Task: estimate the r2SCAN+U+rVV10 result for BaMnSc2S5 (Cmcm).
Answer: unit cell volume 779.8 Å³ and number of atoms in the cell 36

Task: estimate the HSE06 hybrid DFT result for Ge2 Se3 (P-31m).
Answer: unit cell volume 327.3 Å³ and number of atoms in the cell 10

Task: estimate the DFT (PBEsol) result for Cd4 Pb4 S7 Se1 (Cm).
Answer: unit cell volume 905.3 Å³ and number of atoms in the cell 32

Task: estimate the r2SCAN+rVV10 result for Cs2 Hf1 La2 Se6 (C2/m).
Answer: unit cell volume (Z = 2) 784.1 Å³ and volume per atom 35.64 Å³